Computed values

When LaOsGe₃ (No. 107) is calculated with r2SCAN, the V/N is 20.2 Å3/atom.
When Tl₂CuI₃ (No. 58) is calculated with r2SCAN shifted to the HSE06 gap + SOC, the static index of refraction (electronic only) is 2.52, the electronic dielectric constant is 6.33, the n at 589 nm is 2.74, the static electronic birefringence is 0.059, the Δn(589 nm) is 0.087 and the direct absorption onset at α = 1 μm⁻¹ is 2.72 eV.
When Ba₄RhSn (No. 15) is calculated with r2SCAN, the average atomic basin volume of barium from Bader analysis is 36.6 Å3, the average atomic basin volume of rhodium from Bader analysis is 34.2 Å3 and the average atomic basin volume of tin from Bader analysis is 61.3 Å3.
We ran r2SCAN+rVV10 on Fr₂Cu₂Cl₅ (No. 74) and found that its magnetization is 0.031 T and its DOS spin polarization at EF is -70 %.
When electrons as charge carriers in Zr₂Ni₂AlSb (No. 122) is calculated with r2SCAN + SOC (remark: The undoped crystal's own electrons and holes change the coefficient by 10 μV/K or more up to 10¹⁸ per cm³ at 600 K and up to 10¹⁹ at 900 K, and the second set's often at heavier doping and lower temperature too. Those values hang on the gap, and on giving electrons and holes the same relaxation time. HSE06 gives these bands a gap of 0.71 eV), the maximum PF/τ at 300 K is 15 ×10¹⁰ W/(m K² s), the maximum PF/τ at 600 K is 37 ×10¹⁰ W/(m K² s) and the maximum PF/τ at 900 K is 62 ×10¹⁰ W/(m K² s).
When DyCo₃P₂ (No. 59) is calculated with r2SCAN, the M_tot (excl. 4f) is 1.12 μB per formula unit, the non-4f contribution to the magnetisation is 0.17 T and the Fermi-level spin polarization in percent (4f moments excluded) is 22.
We ran rVV10 on Cd₄Sb₃AsBr₄ (No. 8) (remark: doubtful: the gap is so narrow that the bands may be inverted) and found that its effective mass of electrons is 0.15 m_e.
When Nb on Hf's site in HfTiO4 (I41/a) is calculated with r2SCAN with HSE06 band edges (remark: further charges may be stable), the zero-phonon line (ZPL) for hole capture at q = 0 is 3.46 eV, the relaxation energy E_rel (hole capture, initial charge 0) is 0.74 eV, the mean energy of the phonons coupled to hole capture by a centre of charge 0 is 79 meV, the lower bound on the Huang–Rhys factor S for hole capture in charge state 0 is 9.4 and the emission peak energy for radiative hole capture in charge state 0 is 2.72 eV.
When PdSi3P2 (P1) is calculated with r2SCAN, the static k value is 22.7.
We ran r2SCAN on Tb₃CuSiS₇ (No. 173) and found that its K/G is 1.92, its longitudinal sound velocity vL is 4.86 km/s, its transverse sound velocity is 2.70 km/s, its mean sound velocity vm is 3.00 km/s, its Debye temperature TD is 329 K and its minimum phonon thermal conductivity is 0.77 W/m·K.
We ran r2SCAN+rVV10 on Ca2NiSi (R3m) and found that its incompressibility is 34 GPa.
We ran r2SCAN on Ca2LaPtO6 (P21/c) and found that its formation energy from the elements is -2.39 eV per atom.
We ran r2SCAN+U on Zn₂MnO₄ (No. 95) and found that its magnetic moment per atom is 0.00 μB/atom.
When YSc₂Mg₆ (No. 191) is calculated with r2SCAN, the unscreened free-carrier plasma energy ħω_p is 4.28 eV, the lowest bare plasma energy over all polarisations is 3.72 eV, the lowest volume plasmon energy Ep is 11.83 eV, the −ε1/ε2 at 633 nm is 0.79, the solar energy absorption of an opaque layer is 34 % and the luminous transmittance of a 10 nm thick film is 37 %.
We ran r2SCAN on YInCO (No. 186) and found that its effective mass of electrons is 0.29 m_e.
We ran r2SCAN on In₅S₇ (No. 12) and found that its single-crystal elastic constant C11 is 93.8 GPa, its single-crystal elastic constant C12 is 29.4 GPa, its single-crystal elastic constant C13 is 27.7 GPa, its single-crystal elastic constant C22 is 128 GPa, its single-crystal elastic constant C23 is 26.8 GPa and its single-crystal elastic constant C33 is 81.7 GPa.
We ran r2SCAN on CrBe₂ (No. 194) (at 600 K) and found that its 3rd-order/2nd-order force ratio in percent for thermal displacements with classical statistics is 16, its four-phonon share of heat-carrying phonon scattering in per cent is 4 and its percentage of κ_lat carried by phonon coherences is 2.
We ran r2SCAN on the (001) surface of Pd3RhSe4 (P2/m) and found that its work function φ is 5.06 eV.
When Hg₃Tl (No. 221) is calculated with r2SCAN, the DOS at EF with SOC is 0.30 per eV per atom.
We ran r2SCAN on RbAg₅S₃ (No. 190) and found that its effective mass of electrons is 0.19 m_e.
When hole carriers in Ba₂BiAlO₆ (No. 225) is calculated with r2SCAN + SOC (remark: The undoped crystal's own electrons and holes change the coefficient by 10 μV/K or more up to 10¹⁸ per cm³ at 300 K, up to 10²⁰ at 600 K and up to 10²⁰ at 900 K, and the second set's often at heavier doping and lower temperature too. Those values, of which some even have their sign reversed, hang on the gap, and on giving electrons and holes the same relaxation time. r2SCAN usually makes a gap too narrow. HSE06 gives these bands a gap of 1.24 eV), the thermoelectric power at 600 K and a carrier density of 1e+18 cm⁻³ is -161 μV K⁻¹, the thermoelectric power at 600 K and a carrier density of 1e+19 cm⁻³ is 108 μV K⁻¹, the thermoelectric power at 600 K and a carrier density of 1e+20 cm⁻³ is 391 μV K⁻¹ and the thermoelectric power at 600 K and a carrier density of 1e+21 cm⁻³ is 207 μV K⁻¹.
When Zn₂Mg₂SSe₃ (No. 156) is calculated with GW (G0W0 from HSE06), the computed energy gap is 3.57 eV.
We ran r2SCAN + SOC on PtSiS (No. 29) and found that its 900 K conductivity-to-relaxation-time ratio (undoped) is 0.0017 ×10¹⁸ per Ω m s.
We ran r2SCAN on Ti₅Sn (No. 189) and found that its free-carrier plasma frequency is 2.69 eV, its rms band velocity at the Fermi level is 2.26 ×10⁵ m/s, its interconnect figure of merit ρλ is 16.6 ×10⁻¹⁶ Ω m², its smallest principal plasma frequency is 2.12 eV, its max. plasma freq. is 3.56 eV and its ρλ along the most favorable axis is 9.38 ×10⁻¹⁶ Ω m².